Simulation summary

Crystal	Symmetry	Functional	Remark	Magnetic moment [μB/formula unit]
hexagonal GaPtMn	P63/mmc	BLYP	in its own antiferromagnetic order	0.00